Computed values

When FeRhPdCu [F-43m] is calculated with r2SCAN with spin–orbit coupling, the iron orbital moment m_orb for S ∥ a is 0.050 μB, the rhodium orbital moment m_orb for S ∥ a is 0.034 μB and the palladium orbital moment m_orb for S ∥ a is 0.021 μB.